PBEsol+DMFT at 600 K with a fixed double counting predicts that Co2VGa (Fm-3m) (double counting: fixed, kelvin: 600) has a magnetic ions' share of the states at the poorer edge of the gap by DMFT, taken as 0 if there is no gap or a wide band sets it of 0.00 %.
optPBE-vdW gives a (101) slab of tetragonal ordered Nb₂W₂.₅Mo₀.₅ (P4/mmm) (12.5 Å film) a work function of 3.89 eV.
r2SCAN+U gives orthorhombic MgVF₄ (Cmmm) a rms displacement at 298 K (F, a) of 0.100 Å, a rms displacement at 298 K (F, b) of 0.113 Å and a rms displacement at 298 K (F, c) of 0.088 Å.
DFT-r2SCAN gives trigonal MgHf₂Pd₃ (P3̄m1) an absorption of a small sphere in water (400 to 700 nm) of 26 μm²/μm³ and an absorption of a small sphere in water (700 to 1350 nm) of 6.3 μm²/μm³.